| compound | symmetry | system | functional | result |
|---|---|---|---|---|
| Y2LuAlS6 | R3 | - | optB88-vdW | atomic volume 22.5 Å3/atom |
| PZT 60/40 | Cmm2 | - | r2SCAN meta-GGA | atomic volume 13.9 Å3/atom |
| Na2CuCl3 | I4/mmm | - | HSEsol | m_e* 0.37 m_0 |
| La6Sn2BiTe3 | C2/m | - | r2SCAN+rVV10 | formation energy -1.49 eV atom⁻¹ |
| RbTlHg2Cl8 | P-1 | - | r2SCAN+rVV10 | principal component of the electric field gradient at the rubidium site -5.67 ×10²¹ V/m²; EFG asymmetry (Rb) 0.35; absolute value of eQV_zz/h at the rubidium nucleus 18.3 MHz; max. NQR freq. (Rb) 9.34 MHz; principal component of the electric field gradient at the thallium site 33.9 ×10²¹ V/m²; EFG asymmetry (Tl) 0.97 |
| Pt2B | Fm-3m | - | r2SCAN meta-GGA | N(E_F) including spin-orbit coupling 0.25 per eV per atom; E_coh with spin-orbit coupling 5.70 eV atom⁻¹ |
| SrPdSn4 | Cmcm | - | r2SCAN meta-GGA | ρλ along the worst axis 18.7 ×10⁻¹⁶ Ω m² |
| Ti3TaMn4 | Pmmm | - | r2SCAN meta-GGA | absolute local spin moment on Ta including SOC 0.29 μB; total m_s (with SOC) 2.56 μB per formula unit |
| phospham | I212121 | - | HSE06 hybrid DFT | atomic volume 9.9 Å3/atom |
| Ag2IF·H2O | P21 | - | r2SCAN with spin–orbit coupling | undoped thermopower S at 900 K with relaxation time inversely proportional to the DOS -816 μV/K |
| Cu4SnSb | F-43m | 121Sb Mössbauer resonance | r2SCAN meta-GGA | Sb Mössbauer shift δ (w.r.t. InSb) -3.56 mm/s; Sb quadrupole interaction eQV_zz 0.00 mm/s |
| Y2C electride | R-3m | -1.6% biaxial strain in the (0001) plane | optB88-vdW | density of states within about 0.2 eV of the Fermi energy 0.886 states/eV per atom; mean magnitude of the group velocity on the Fermi surface 2.356 10⁵ m/s; E_strain 7.029 meV/atom; average in-plane stress (σ_xx + σ_yy)/2 (tensile > 0) -3.109 GPa |